Simulation summary

According to r2SCAN+rVV10, a-In₁₄.₆Zn₁₄.₆Ge₁₁.₄O₅₉.₃ (remark: a learned potential made the glass) has a specific mass of 5.78 g/cc.
According to r²SCAN, BaMn₂P₂ (#139) has a hole effective mass in the ab plane of 1.6 m0 and a hole eff. mass (c direction) of 0.73 m0.
According to r²SCAN, Mg8PtIn2 (Immm) has an elastic constant C11 of 95.7 GPa, an elastic constant C12 of 39.2 GPa, an elastic constant C13 of 15.4 GPa, an elastic constant C22 of 72.0 GPa, an elastic constant C23 of 41.3 GPa and an elastic constant C33 of 79.3 GPa.
According to r²SCAN, Ti3Zn4Ga2 (C2/m) has a mean imaginary part of the interband dielectric function from 800 to 2500 nm of 30.
According to PBEsol, ScTiFe₄ (#216) (remark: doubtful) has an average volume per atom of 12.8 A^3/atom.
At the SCAN0 level, Bi substituting for Se in MgCd2SSe2 (Cmc21) (1 in 12) shows a cell spin magnetic moment of 1 Bohr magnetons and a maximum site-projected spin moment of 0.339 Bohr magnetons.
At the r²SCAN level, HfVP(100) (#62) (P termination above V) shows a workfunction of 4.60 eV.
At the HSE06 level, the (010) surface of Ag3PSe4 (Pmn21) (ending in 2 Se over 2 Ag, from the bulk band edges) shows a surface electron affinity (EA) of 4.35 eV.
According to r²SCAN, Sr₂NiSbN (#123) has a strontium electric field gradient (Vzz) of 6.95 ×10²¹ V/m², a Sr-site field-gradient asymmetry parameter of 0.31, a magnitude of the Sr quadrupole coupling constant of 51.2 MHz, a highest NQR transition frequency for Sr of 8.47 MHz, a nickel electric field gradient (Vzz) of -1.35 ×10²¹ V/m² and a Ni-site field-gradient asymmetry parameter of 0.00.
At the PBEsol+DMFT at 600 K level, BeAlVO4 (Pnma) (double counting: following, bands: pbesol, kelvin: 600) shows a share of the density of states projected onto magnetic ions at the poorer gap edge in dynamical mean-field theory (0 if there is no gap or a wide band sets it) of 89 %.
At the r2SCAN with HSE06 band edges level, a substitutional nitrogen impurity at the oxygen site in double perovskite Sr₂InTaO₆ (4e site at (0.26, 0.71, 0.04), most favorable growth conditions for the defect) shows a defect formation energy at mid-gap of 1.98 eV.
According to HSE06 + SOC, conduction-band electrons in BeGeN₂ (#33) has a thermoelectric power (TEP) at 300 K with doping of 1e+18 per cubic centimetre of -364 μV/K, a thermoelectric power (TEP) at 300 K with doping of 1e+19 per cubic centimetre of -178 μV/K and a thermoelectric power (TEP) at 300 K with doping of 1e+20 per cubic centimetre of -52 μV/K.
At the r2SCAN+U level, Sr₃Cr₂O₈ (#1) shows a spin splitting between the valence band edges of 2.31 eV and an E_CBM(opposite spin) − E_CBM of 0.89 eV.
According to r²SCAN, La₂Fe₂S₅ (#36) (at a temperature of 300 K) has a lattice thermal conductivity κL of an individual 100 nm crystallite along the a axis of 0.87 W m⁻¹ K⁻¹, a b-axis κph within one 100 nm crystallite of 0.70 W m⁻¹ K⁻¹ and a κL along c in a single 100 nm grain of 0.63 W m⁻¹ K⁻¹.
According to r2SCAN+rVV10, PbTe (100) [Fm3̄m] on top of Ba₂HfS₄ (001) [I4/mmm] has an ideal work of separation (W_sep) of 0.440 J m⁻², a shortest distance across the interface of 3.21 Å and an interfacial dipole energy of 0.872 eV.
At the PET-OMat-S (machine-learned potential) level, YNi₂Cd (#194) shows an average volume per atom of 17.6 A^3/atom.
According to r²SCAN, CuMn₄AlSe₈ (#216) has a plasma frequency ωp of 2.37 eV, an RMS Fermi velocity of 3.40 ×10⁵ m/s, an electrical resistivity times electron MFP of 32.8 ×10⁻¹⁶ Ω m² and a current spin polarization of 100 %.
According to r²SCAN, BaNi₂Sb₂ (#12) has a real part of the dielectric function at 633 nm of -2.5 and an ε″(633 nm) of 8.3.
At the r2SCAN+rVV10 and r2SCAN level, C₃H₄KN₇O (#4) shows a wavenumber ν̃ of the most intense IR line of 2796 cm⁻¹, an IR intensity of the most intense mode of 5371 km/mol, a total integrated IR intensity of 10883 km/mol and a highest infrared-active longitudinal optical mode frequency of 3509 cm⁻¹.
At the r²SCAN level, Tc(SeO₃)₂ (#14) shows an energy separation to the next valence band of the same spin of 0.13 eV.
At the r2SCAN + SOC level, Ca₂Ir₂Si (#15) (remark: The undoped crystal's own electrons and holes change the coefficient by 10 μV/K or more up to 10²¹ per cm³ at 300 K, up to 10²¹ at 600 K and up to 10²¹ at 900 K, and the second set's often at heavier doping and lower temperature too. Those values, of which some even have their sign reversed, hang on the overlap, and on giving electrons and holes the same relaxation time. HSE06 gives these bands no gap) shows a S_undoped(300 K) of -9 μV/K, a S_undoped(600 K) of -16 μV/K and a S_undoped(900 K) of -20 μV/K.
According to r²SCAN, AgPt₂S₃ (#164) has an E(VB) − E(VB−1) of 0.35 eV.
At the r²SCAN level, Y₄Rh₇Sn₆ (#229) shows an ε″ (interband, 3 eV) of 13 and an ε″ (interband, 5 eV) of 8.2.
According to r²SCAN, NbNiSn (P63/mmc) has a L* of 75, a CIE a* of 0.00, a CIE 1976 b* coordinate of 4 and a CIELAB chroma of 4.
At the r2SCAN+rVV10 with HSE06 band edges level, N on O's site in C10H8Cl4O6Pb (C2/c) (site 8f at 0.12 0.09 0.71, in equilibrium with the phases into which the crystal would decompose) shows a formation energy (charge +1, Fermi level at VBM) of 2.35 eV, a formation energy (charge 0, Fermi level at VBM) of 3.16 eV and a formation energy (charge -1, Fermi level at VBM) of 5.09 eV.
At the r²SCAN level, SrPrCuSe2S (Cmcm) (remark: 4f levels left out) shows a hull distance of 4 meV atom⁻¹ and a volumetric mass density of 5.37 g/cc.
At the HSE12 level, Sr₂Pd₄Sn₃As (#115) shows a DOS near EF (about ±0.4 eV) of 0.387 states/eV per atom.
At the r2SCAN+U level, MgV2O5 (Cmcm) shows a volumetric mass density of 3.39 g/cc.
According to HSE06, interstitial Mg in post-perovskite MgGeO3 (Cmcm) (remark: further charges may be stable) has a charge-state transition level (0/+2) referenced to the VBM of 3.80 eV and a charge-state transition level (0/+2) under the CBM of 0.93 eV.
At the HSE06 level, K₂HgSnS₄ (#5) (remark: doubtful: it relaxed to a cell whose proportions differ from the given one's by over 8%) shows an effective mass of electrons of 0.35 m0.
According to HSE06, CsSrBiBr6 (P-31c) (on the lattice of CsCaBiBr6) has an effective mass of electrons of 2.08 m0.
At the r²SCAN level, antiperovskite Co₃AlC shows an ε″ (interband, 3 eV) of 8.5 and an ε″ (interband, 5 eV) of 8.1.